Compound	Symmetry	Theory	Remark	Result
ordered In0.4Ga0.2Al0.4Sb	#119	PET-MAD-S 1.6 (machine-learned potential)	-	cell volume (20 atoms) 630.1 Å³
VW4N5	#187	PBE	-	cell volume 100.6 Å³; number of formula units Z 1; volume per atom 10.06 Å³
RaZnCl2F2	Cmc21	r2SCAN	-	cell volume 499.7 Å³; number of formula units Z 4; volume per atom 20.82 Å³
Pt2B	#63	r²SCAN+rVV10	-	cell volume (12 atoms) 151.3 Å³
CO2	#136	HSE06+D3	doubtful: two programs disagree under rVV10	cell volume (Z = 2) 90.85 Å³
KCaPmBr6	#163	r²SCAN+rVV10	-	cell volume 650.9 Å³; number of formula units Z 2
TaZr2Ru4Ge2Si2	#71	PET-OMAD-S (machine-learned potential)	-	cell volume 339.3 Å³; number of formula units Z 2; volume per atom 15.42 Å³
La3Ni2S6	I4/mmm	HSE06	-	cell volume (22 atoms) 483.9 Å³